First-principles data

At the r2SCAN level, GdIr2B2 (No. 70) shows a mean Bader charge (Gd) of 1.72 e, a mean Bader charge (Ir) of -0.94 e and a mean Bader charge (B) of 0.08 e. According to r2SCAN, Be_Sn in Ruddlesden-Popper barium orthostannate (No. 139) (1 out of 5) has a lattice constant a of 4.173 Å, a lattice constant c of 13.13 Å, a mean distance from the doped site to its 6 nearest neighbours of 2.014 Å and a change in volume per atom of -0.733 %.